[DFT (r2SCAN)] Au4BaGe3 (P4/mmm): energy above hull (E_hull) = 89 meV atom⁻¹, E_coh = 3.71 eV atom⁻¹, density of states at the Fermi energy = 0.41 per eV per atom, γ_band = 7.76 mJ/(mol K²), mass density = 10.96 g/cm^3, formation enthalpy with spin-orbit coupling = -0.287 eV atom⁻¹
[DFT (r2SCAN)] Ru3Hf3SiP2 (P-62m): energy above hull (E_hull) = 0.0 meV atom⁻¹, E_coh = 6.63 eV atom⁻¹, density of states at the Fermi energy = 0.45 per eV per atom, γ_band = 9.45 mJ/(mol K²), mass density = 11.37 g/cm^3, formation enthalpy with spin-orbit coupling = -1.142 eV atom⁻¹
[DFT (r2SCAN)] Sn6CaBa2 (P-3m1): energy above hull (E_hull) = 106 meV atom⁻¹, E_coh = 3.40 eV atom⁻¹, density of states at the Fermi energy = 0.51 per eV per atom, γ_band = 10.80 mJ/(mol K²), mass density = 5.87 g/cm^3, formation enthalpy with spin-orbit coupling = -0.543 eV atom⁻¹
[DFT (r2SCAN)] Al4Ag2Ba3 (C2/m): energy above hull (E_hull) = 64 meV atom⁻¹, E_coh = 3.15 eV atom⁻¹, density of states at the Fermi energy = 0.65 per eV per atom, γ_band = 13.77 mJ/(mol K²), mass density = 4.52 g/cm^3
[DFT (r2SCAN)] NiPd4CuGa2 (P4/mmm): energy above hull (E_hull) = 53 meV atom⁻¹, E_coh = 4.26 eV atom⁻¹, density of states at the Fermi energy = 0.46 per eV per atom, γ_band = 8.64 mJ/(mol K²), mass density = 10.5 g/cm^3
[DFT (r2SCAN)] Zn9AuPd2 (P4/mmm): energy above hull (E_hull) = 28 meV atom⁻¹, E_coh = 2.36 eV atom⁻¹, density of states at the Fermi energy = 0.28 per eV per atom, γ_band = 8.0 mJ/(mol K²), mass density = 9.74 g/cm^3, formation enthalpy with spin-orbit coupling = -0.285 eV atom⁻¹
[DFT (r2SCAN)] Rh2LaB2 (Fddd): energy above hull (E_hull) = 0.0 meV atom⁻¹, E_coh = 6.20 eV atom⁻¹, density of states at the Fermi energy = 0.38 per eV per atom, γ_band = 4.45 mJ/(mol K²), mass density = 8.06 g/cm^3
[r2SCAN+U+rVV10] Fe2CsBr8 (C2/m): energy above hull (E_hull) = 97 meV atom⁻¹, density of states at the Fermi energy = 0.12 per eV per atom, γ_band = 3.0 mJ/(mol K²), mass density = 3.78 g/cm^3
[DFT (r2SCAN)] rock-salt holmium monosulfide (HoS): energy above hull (E_hull) = 0.0 meV atom⁻¹, density of states at the Fermi energy = 0.42 per eV per atom, γ_band = 1.96 mJ/(mol K²), mass density = 7.99 g/cm^3
[DFT (r2SCAN)] SnAuTi4N2 (P-6m2): energy above hull (E_hull) = 25 meV atom⁻¹, E_coh = 5.56 eV atom⁻¹, density of states at the Fermi energy = 0.49 per eV per atom, γ_band = 9.28 mJ/(mol K²), mass density = 8.05 g/cm^3, formation enthalpy with spin-orbit coupling = -1.197 eV atom⁻¹
[DFT (r2SCAN)] BaSrPt8B2 (P6/mmm): energy above hull (E_hull) = 0.0 meV atom⁻¹, E_coh = 5.84 eV atom⁻¹, density of states at the Fermi energy = 0.42 per eV per atom, γ_band = 12.0 mJ/(mol K²), mass density = 14.71 g/cm^3, formation enthalpy with spin-orbit coupling = -0.669 eV atom⁻¹
[DFT (r2SCAN)] Sn4Pd2Sr (Pnma): energy above hull (E_hull) = 25 meV atom⁻¹, E_coh = 3.83 eV atom⁻¹, density of states at the Fermi energy = 0.41 per eV per atom, γ_band = 6.72 mJ/(mol K²), mass density = 7.92 g/cm^3, formation enthalpy with spin-orbit coupling = -0.537 eV atom⁻¹